Simulation summary

formula & space group & theory & volume dependence of the magnetic moment, ∂ln m/∂ln V & bulk modulus −V(∂P/∂V) [GPa] \\
\hline
Cr2CoRu & Immm & r²SCAN & 1.43 & 162 \\
orthorhombic ZrTi2Al & Cmcm & r²SCAN & 9.31 & 101 \\